Simulation summary

Compound & Symmetry & System & Functional & Result \\
\hline
Fe3Ga4(11-1) slab & C2/m & half a layer of Fe termination above FeGa & r²SCAN & work function Φ 4.10 eV \\
double perovskite Sr2HoNbO6 & - & - & r²SCAN & Pugh ratio (K/G) 1.88; longitudinal sound velocity vL 6.41 km s⁻¹; shear wave velocity 3.58 km s⁻¹; average sound speed v_avg 3.98 km s⁻¹; T_Debye 492 K; lower limit of lattice thermal conductivity 1.3 W/m·K \\
Au8CuIn2 & Immm & - & GGA-PBEsol & incompressibility 137 GPa \\
Ba3Ce2PuO9 & P-3m1 & - & r²SCAN & splitting between the top valence band and the next same-spin band 0.22 eV; depth of the opposite-spin valence-band top below the VBM 2.08 eV \\
Ba2NiTeO6(31-1) slab & C2/m & - & r²SCAN+U & E_surf 0.95 J/m^2 \\
Rb2Na2CeSe4 & C2/m & - & HSE06 & theoretical Eg 1.73 eV \\
NiPbH6 & R-3m & -1.2% (10-10) biaxial strain & r²SCAN & theoretical min. direct gap 2.684 eV \\
Nb6Co9Sb8 & F-43m & double counting: fixed, bands: pbesol, kelvin: 600 & PBEsol+DMFT at 600 K with a fixed double counting & percentage of magnetic-ion-derived states at the poorer edge of the DMFT gap Eg, reported as 0 if Eg is zero or set by a wide band 0.00 % \\
BiCuNi2O6 & Ibca & - & r²SCAN+U+rVV10 & net magnetic moment μ 0.20 μ_B/atom \\
Zr6Rh2N & P21/c & - & r²SCAN & Zr–N nearest-neighbor distance 2.26 Å; Zr–Rh nearest-neighbor distance 2.62 Å \\
RbFeOsP2 & I-4m2 & - & HSE06 & theoretical Eg 0.00 eV \\
β-Si3N4 & P63/m & Si on N's site next to a vacancy of N & HSE06 & spin magnetic moment in the +3 charge state 1 μ_B; spin magnetic moment in the +2 charge state 0 μ_B; spin magnetic moment in the +1 charge state 1 μ_B; spin magnetic moment in the 0 charge state 0 μ_B; spin magnetic moment in the -2 charge state 0 μ_B; spin magnetic moment in the -3 charge state 1 μ_B \\